Q: What does r²SCAN give for GaAgPd6 (P4/mmm, #123)?
A: The interband ε2 averaged over 800–2500 nm is 37.

Q: What does r²SCAN give for Ga3AgAs2Se2 (P-4m2, #115)?
A: The formation energy per atom is -0.48 eV/atom.

Q: What does r²SCAN give for Ni2B (Fm-3m)?
A: The unscreened Drude plasma energy is 6.28 eV, the lowest-energy plasmon is 8.59 eV, the negative of the ratio of the real to the imaginary part of the permittivity at 633 nm is 0.51, the solar energy absorption of an opaque layer is 38 %, the light transmittance τv of a 10 nm layer is 29 % and the interband ε2 averaged over 800–2500 nm is 21.

Task: estimate the r²SCAN result for Al6Ga2Ag (C2/c, #15).
Answer: density of electronic states at εF 0.36 per eV per atom

Task: estimate the r²SCAN result for AgCsSiF6 (P312, #149).
Answer: pressure coefficient of the band gap dE_g/dP 11.0 meV/GPa, calculated change in band gap per unit volumetric strain -0.25 eV, calculated volume deformation potential of the minimum direct band gap -0.25 eV and K 22.8 GPa

Task: estimate the r²SCAN result for Pt5Sc (C2/m, #12).
Answer: Sc 3d projected DOS at the Fermi level (states/eV per Sc atom) 0.17 and Pt 5d projected DOS at the Fermi level (states/eV per Pt atom) 0.88

Q: What does r²SCAN give for GaPt2BaSi (P4/nmm, #129)?
A: The imaginary dielectric function ε2 (interband only) at 0.5 eV is 76, the imaginary dielectric function ε2 (interband only) at 0.75 eV is 48, the imaginary dielectric function ε2 (interband only) at 1 eV is 36, the imaginary dielectric function ε2 (interband only) at 1.25 eV is 27, the imaginary dielectric function ε2 (interband only) at 1.5 eV is 17 and the imaginary dielectric function ε2 (interband only) at 2 eV is 12.

Q: What does r²SCAN give for Nb2KRbO6 (P4/mmm, #123)?
A: The incompressibility is 74 GPa.

Q: What does PBEsol+DMFT give for Pd12V2TiTa (I4/mmm, #139)?
A: The largest persistent d-electron local moment in the paramagnet is 2.254 Bohr magnetons and the max. d-shell μ_inst is 2.703 Bohr magnetons.

Task: estimate the r²SCAN result for Ti4HgCdN2 (P-6m2).
Answer: DOS at EF with SOC 0.48 per eV per atom

Task: estimate the r2SCAN+rVV10 with HSE06 band edges result for I4/mcm Co2B(110) on P4/nbm BaAl2Te4(100) (remark: this method failed a lab check: a barrier's change between two metals on one substrate).
Answer: Schottky barrier Φn 0.0101 eV and Schottky barrier Φp 2.00 eV

Task: estimate the r²SCAN result for In3PtIr2Mg3 (P-62m, #189).
Answer: unsigned quadrupole coupling constant (QCC) of In 138 MHz and highest ν_NQR(In) 22.6 MHz

Task: estimate the r²SCAN result for the (100) surface of Mg8IrAu2 (C2/m) (ending in MgAu over Mg).
Answer: E_vac − EF 4.01 eV

Q: What does r²SCAN give for InCd3Ba2 (Cm, #8)?
A: The ⟨q_Bader⟩(Ba) is 1.19 e, the ⟨q_Bader⟩(Cd) is -0.55 e and the ⟨q_Bader⟩(In) is -0.72 e.

Task: estimate the G0W0 from r2SCAN result for alpha-Fe2O3 (R-3c) (start: r²SCAN).
Answer: G₀W₀(r²SCAN) bandgap 2.30 eV, minimum spin-conserving direct band gap (r2SCAN+G0W0) 2.31 eV, CBM exchange splitting ΔEex (G₀W₀/r²SCAN) 0.00 eV and VBM spin splitting from G0W0 with an r2SCAN starting point 0.00 eV
In experiments on it, the band gap is 2.2 eV (hematite).

Q: What does r²SCAN give for Ru-99 Moessbauer spectrometry of RuSnAcO6 (P-31c, #163)?
A: The isomeric shift of ruthenium referred to Ru metal is 0.07 mm/s, the nuclear quadrupole coupling constant of ruthenium is 0.07 mm/s, the electric field gradient Vzz at Ru is 0.85 ×10²¹ V/m² and the asymmetry parameter η of the Ru EFG tensor is 0.30.

Task: estimate the r²SCAN result for Co5Zn2GaB2 (P4/mbm).
Answer: real part of the dielectric function at 633 nm -1.6 and imaginary permittivity ε″ at 633 nm 18

Q: What does r²SCAN give for a (100)-oriented surface of PdGd2BaO5 (P4/mbm, #127) (Gd-terminated, with 2 O beneath)?
A: The surface energy per unit area is 1.57 J/m^2.

Q: What does GGA-PBEsol give for SnSeTe (C2/m, #12) (at the lattice parameters of PtSeTe)?
A: The softest optical mode frequency at q = 0 (negative if unstable) is 39.24 cm-1.

Q: What does HSE06 + SOC give for n-type carriers in Tl2SiS3 (P-1, #2)?
A: The Seebeck coefficient S at T = 600 K and doping concentration 1e+18 cm⁻³ is -668 μV/K, the Seebeck coefficient S at T = 600 K and doping concentration 1e+19 cm⁻³ is -470 μV/K, the Seebeck coefficient S at T = 600 K and doping concentration 1e+20 cm⁻³ is -274 μV/K and the Seebeck coefficient S at T = 600 K and doping concentration 1e+21 cm⁻³ is -92 μV/K.

Task: estimate the r2SCAN+U result for Cr8Fe3MgO16 (P-4m2, #115).
Answer: lattice vibrational free energy at 50 K 75 meV atom⁻¹, lattice vibrational free energy at 100 K 74 meV atom⁻¹, lattice vibrational free energy at 200 K 68 meV atom⁻¹, lattice vibrational free energy at 298 K 56 meV atom⁻¹, lattice vibrational free energy at 600 K -17 meV atom⁻¹ and lattice vibrational free energy at 1000 K -167 meV atom⁻¹

Task: estimate the r²SCAN result for Cr3Rh2Ir3 (Immm).
Answer: dNN(Cr–Ir) 2.65 Å and dNN(Rh–Ir) 2.67 Å

Q: What does r2SCAN+rVV10 give for a Be(0001) coating on TiO2-terminated SrTiO3(001)?
A: The film–substrate separation is 2.49 Å.

Task: estimate the r2SCAN+rVV10 with HSE06 band edges result for an InGaZnO4(11-20) [R3m]/Bi2Te2Se(0001) [R-3m] heterostructure.
Answer: valence band offset Ev(InGaZnO4) − Ev(Bi2Te2Se) -1.22 eV and conduction band offset Ec(InGaZnO4) − Ec(Bi2Te2Se) 1.47 eV

Task: estimate the r²SCAN result for MnPd6Au (P4/mmm).
Answer: Mn 3d projected DOS at the Fermi level (states/eV per Mn atom) 0.15, Pd 4d projected DOS at the Fermi level (states/eV per Pd atom) 0.95 and Au 5d projected DOS at the Fermi level (states/eV per Au atom) 0.20

Q: What does r²SCAN give for Cs2Cr2UO15N2 (P-1, #2)?
A: The hole mass 2° off [1−1−1] is 33 m₀.

Q: What does r2SCAN+U give for BiMn2O2(PO4) (Pnma)?
A: The incompressibility is 93 GPa.

Task: estimate the r²SCAN result for a substitutional Sb impurity at the Sn site in SnFeAg2Se4 (Pmn21, #31) (1 in every 4 substituted) (remark: doubtful: the moment doesn't fit the electron count, so bands are partly filled on this k-mesh).
Answer: net spin magnetization integrated over the cell 0.855 Bohr magnetons and maximum atom-resolved spin moment 3.454 Bohr magnetons

Task: estimate the r²SCAN result for Ba2Ag2Ga3 (C2/m).
Answer: incompressibility 36 GPa

Task: estimate the r²SCAN result for a neutral O vacancy in CaSr4O5 (I4/m, #87) (Wyckoff position 2b (0, 0, 0.5), in the O-rich limit).
Answer: formation energy of the unrelaxed defect 7.05 eV and net magnetic moment change Δμ 0.0 Bohr magnetons

Q: What does GGA-PBEsol give for Ti4CdAu (Pmmn) (2 + 2 superlattice) (remark: doubtful: it relaxed to a cell whose proportions differ from the given one's by over 8%)?
A: The volume is 17.0 A^3/atom.

Task: estimate the r²SCAN result for B8 aluminium phosphide (P = 2 GPa) (remark: without LO-TO splitting).
Answer: top zone-centre optical mode 467 cm-1